DFT results

Within DFT (r2SCAN), La2Cu4GaSn3 intermetallic [P-4m2] is found to have a states at Fermi level with spin-orbit coupling of 0.38 per eV per atom.
Mg3Pt2Hg intermetallic [P4/mmm] was studied in DFT (r2SCAN), where its states at Fermi level with spin-orbit coupling equals 0.27 per eV per atom.
Within DFT (r2SCAN), ZrAu6Al2 intermetallic [P-3m1] is found to have a states at Fermi level with spin-orbit coupling of 0.42 per eV per atom.
Within DFT (r2SCAN), the calcium platinum gallium germanide CaPt2GaGe [P4/nmm] is found to have a states at Fermi level with spin-orbit coupling of 0.56 per eV per atom.
Within DFT (r2SCAN), Ni4PtZn intermetallic [Cmmm] is found to have a states at Fermi level with spin-orbit coupling of 0.96 per eV per atom and a cohesive energy with spin-orbit coupling of 4.29 eV/atom.
YAu7Al5 [Imm2] was studied in DFT (r2SCAN), where its states at Fermi level with spin-orbit coupling equals 0.25 per eV per atom.
Ti2CrAu intermetallic [P4/mmm] was studied in DFT (r2SCAN), where its states at Fermi level with spin-orbit coupling equals 0.75 per eV per atom.
Within DFT (r2SCAN), CaMgPtIn [Cmc21] is found to have a states at Fermi level with spin-orbit coupling of 0.37 per eV per atom.
Within DFT (r2SCAN), Hf2Fe3Co [R-3m] is found to have a states at Fermi level with spin-orbit coupling of 0.56 per eV per atom and a cohesive energy with spin-orbit coupling of 5.35 eV/atom.
Within DFT (r2SCAN), Mg2Ir2Zn intermetallic [Immm] is found to have a states at Fermi level with spin-orbit coupling of 0.52 per eV per atom and a cohesive energy with spin-orbit coupling of 3.85 eV/atom.
Ta2NbW5 intermetallic [I4/mmm] was studied in DFT (r2SCAN), where its states at Fermi level with spin-orbit coupling equals 0.40 per eV per atom and its cohesive energy with spin-orbit coupling equals 7.51 eV/atom.
Within DFT (r2SCAN), Ta2FeAl3 [P63/mmc] is found to have a states at Fermi level with spin-orbit coupling of 0.36 per eV per atom and a cohesive energy with spin-orbit coupling of 5.44 eV/atom.